DFT results

Ni2GeSi in Pmc2_1
functional: MACE-MPA-0 (machine-learned potential)
unit cell volume (8 atoms): 102.9 Å³
volume per atom: 12.87 Å³

InGaSe2 in P4/mmm
functional: GGA-PBE
conventional cell volume: 95.18 Å³
number of atoms in the cell: 4
volume per atom: 23.79 Å³

Co-Pt-Cu compound CoPt3Cu2 in Pmm2
functional: PET-OMat-S (machine-learned potential)
cell volume V: 82.95 Å³
number of formula units Z: 1

NaBC4O8 in I-42m
functional: r2SCAN meta-GGA
unit-cell volume (Z = 2): 329.0 Å³

bcc Ti
functional: HSE06 hybrid DFT
unit cell volume: 34.11 Å³
number of atoms in the cell: 2

barium zirconium sulfide (Ba3ZrS5) in P4/mmm
functional: r²SCAN+rVV10
unit-cell volume: 265.7 Å³
number of formula units Z: 1
volume per atom: 29.52 Å³

Al6Se5S in P3m1
functional: r²SCAN+D3(BJ)
conventional cell volume: 291.5 Å³
number of formula units Z: 1

Ca2Ga3 in Fdd2
functional: r2SCAN meta-GGA
cell volume (Z = 8): 911.6 Å³

monoclinic NiP2
functional: GGA-PBEsol
unit cell volume (Z = 4): 170.5 Å³

GaSH in P-6m2
functional: HSE06 hybrid DFT
unit cell volume (3 atoms): 35.60 Å³

GeSiC in Cm
functional: SevenNet-l3i5 (machine-learned potential)
remark: doubtful: it relaxed to a cell whose proportions differ from the given one's by over 8%
volume of the unit cell: 175.1 Å³
number of formula units Z: 4

K2Pb2AsP in R3m
functional: SevenNet-l3i5 (machine-learned potential)
unit cell volume (hexagonal axes): 628.8 Å³
number of formula units Z: 3
volume per atom: 34.93 Å³

magnesium boride (MgB4) in Pnma
functional: SCAN
cell volume V: 176.2 Å³
number of formula units Z: 4

scandium selenide (Sc6Se5) in C2/m
functional: r2SCAN meta-GGA
unit cell volume: 467.9 Å³
number of atoms in the cell: 22

V-Mo-Rh compound V2MoRh in Fm-3m
functional: r2SCAN meta-GGA
cell volume V: 221.3 Å³
number of formula units Z: 4

zirconium titanium oxide (ZrTi2O6) in Cm
functional: r²SCAN+D3(BJ)
unit cell volume (18 atoms): 206.2 Å³

Mg-Ir-Ag compound Mg6IrAg2 in P-3m1
functional: HSE06 hybrid DFT
unit cell volume (Z = 1): 166.9 Å³

Ti2InC in P63/mmc
functional: GGA-PBEsol
conventional cell volume (Z = 2): 117.3 Å³

In-Ni-Sn compound In2NiSn in Fm-3m
functional: DFT-LDA
unit cell volume (16 atoms): 321.5 Å³

V2FeAu in P4/mmm
functional: PET-OMat-S (machine-learned potential)
unit-cell volume: 56.04 Å³
number of formula units Z: 1
volume per atom: 14.01 Å³

cubic PbZrO3 in Pm-3m
functional: GGA-PBEsol
unit cell volume (Z = 1): 71.12 Å³
volume per atom: 14.22 Å³

hafnium tin germanide (Hf6Sn2Ge) in P-62m
functional: PET-OMAD-S (machine-learned potential)
conventional cell volume (9 atoms): 186.5 Å³
volume per atom: 20.72 Å³

γ-Ca2SiO4
functional: r2SCAN meta-GGA
unit cell volume: 383.9 Å³
number of formula units Z: 4

Ru-Ag-Ga-Al compound RuAgGaAl in F-43m
functional: MACE-MPA-0 (machine-learned potential)
unit cell volume (Z = 4): 234.3 Å³
volume per atom: 14.64 Å³